DFT results

| crystal | symmetry | system | functional | remark | result |
|---|---|---|---|---|---|
| Sr2Sc2(B2O5)(BO3)2 | P-1 | Be on B's site, site 2i at 0.15 0.84 0.9 | r2SCAN with HSE06 band edges | further charges may be stable | transition level above valence band (0/-1) 1.25 eV; transition level below conduction band (0/-1) 5.22 eV |
| Y12Co6Pb | Im-3 | - | DFT-r2SCAN | - | field gradient Vzz (Y) -4.66 ×10²¹ V/m²; field gradient's asymmetry (Y) 0.25; field gradient Vzz (Co) 6.21 ×10²¹ V/m²; field gradient's asymmetry (Co) 0.85; quadrupole coupling size (Co) 63.1 MHz; highest NQR line (Co) 12.5 MHz |
| Ca2LaPdPt2Sn3 | Amm2 | - | DFT-r2SCAN | - | elastic constant (C11) 129 GPa; elastic constant (C12) 65.7 GPa; elastic constant (C13) 64.3 GPa; elastic constant (C22) 137 GPa; elastic constant (C23) 62.9 GPa; elastic constant (C33) 137 GPa |
| BaLaAuSeS2 | Cmcm | - | r2SCAN+rVV10 and r2SCAN | - | electron Frohlich coupling 2.13; electron polaron binding 52 meV; electron polaron mass 1.2 m_e; hole Frohlich coupling 2.16; hole polaron binding 52 meV; hole polaron mass 1.2 m_e |
| BeAs2O6 | C2 | (20-1) surface | r2SCAN+rVV10 | - | surface energy 0.8 J/m² |
| PdAu8Zn2 | C2/m | - | DFT-r2SCAN | - | resistivity times mean free path along worst axis 10.9 ×10⁻¹⁶ Ω m² |
| Y3Zn2Ga | P4/mmm | - | DFT-r2SCAN | - | formation energy -0.5 eV per atom |
| CaCu3SiGe3O12 | R-3 | - | DFT-HSE06 | - | largest spin moment on one atom 0.755 μB |
| TbScSe2(01-15) | R-3m | - | DFT-r2SCAN | - | work function 3.2 eV |
| La4AuO7 | C2/m | - | DFT-r2SCAN | - | states at Fermi level with spin-orbit coupling 0.04 per eV per atom |
| cubic beryllium selenide (110)/orthorhombic Ba2ZnAs2(110) interface | - | - | r2SCAN+rVV10 | - | work of separation 0.335 J/m²; shortest distance across 2.16 Å; interface dipole 1.25 eV |
| RbCr2Cl6 | P-31m | - | r2SCAN+U+rVV10 | - | other spins edge below the valence band top 2.82 eV; other spins edge above the conduction band bottom 2.15 eV |
| NiIrGe2 | P21/m | - | DFT (LDA) | - | density of states within about 0.2 eV of the Fermi level 0.352 states/eV per atom |
| NbO | Pm-3m | - | SevenNet-0 (machine-learned potential) | - | lowest optical phonon at the zone centre (negative if imaginary) 56.66 cm⁻¹ |
| Sr3PaPu2N6 | C2/m | - | DFT-r2SCAN | - | sizes of spin moments (with spin-orbit coupling, Pu) 3.82 μB; net spin moment (with spin-orbit coupling) 8.69 μB per formula unit |
| colquiriite-type LiCaNiF6 | - | - | r2SCAN+U | - | vibrational free energy (50 K) 53 meV/atom; vibrational free energy (100 K) 52 meV/atom; vibrational free energy (200 K) 41 meV/atom; vibrational free energy (298 K) 22 meV/atom; vibrational free energy (600 K) -76 meV/atom; vibrational free energy (1000 K) -262 meV/atom |
| ScBi (scandium bismuthide) | Pm-3m | - | SCAN | doubtful | mean Fermi velocity 3.138 10⁵ m/s |
| Y2AlF9 | P-3m1 | - | r2SCAN shifted to the HSE06 gap | - | onset of direct absorption at 1 per μm 10.02 eV; computed onset above band gap 0.65 eV; onset of direct absorption at 10 per μm 10.40 eV; direct absorption at 589 nm 0.00 per μm; efficiency of an ideal solar cell 0.5 μm thick by direct absorption 0.0 % |
| LiTl2AgTe2 | Ibam | - | r2SCAN+rVV10 | - | hole mass (along c) 0.28 m_e; hole mass (along a) 0.62 m_e; hole mass (along b) 1.3 m_e |
| Zr2CoNi3Si4 | P-4m2 | - | DFT-r2SCAN | - | net magnetic moment 0.0 μB per atom |
| quasi-skutterudite Ca3Rh4Sn13 | - | - | PBEsol+DMFT at 600 K with a fixed double counting | - | magnetic ions' share of the states at the poorer edge of the gap by DMFT, taken as 0 if there is no gap or a wide band sets it 0.00 % |
| Mg4Pt2Ga3 | - | (100) film, about 14 Å thick (on the ordered crystal's own axes), with Al for the outermost Mg | DFT-PBEsol | - | mean distance to the nearest neighbour 2.623 Å; height between the outermost atoms 11.78 Å; distance from a replaced site to the nearest atom of the rest of the film 2.621 Å |
| Rb3Bi3NpS8 | R-3m | - | r2SCAN+rVV10 | - | distance to the next valence band of its spin 0.21 eV |
| Fm-3m Ir(100) on I-43d Y2C3(100) | - | - | r2SCAN+rVV10 | - | work of separation 3.72 J/m²; shortest distance across 1.89 Å; contact potential 2.79 eV |